Simulation summary

## trigonal Mg2NiO3 (space group P-3m1)
HSE results
total spin moment: 2.00 μB per formula unit

## tetragonal BaCaSi (space group P4/nmm)
optB86b-vdW results
total spin moment: 0.00 μB per formula unit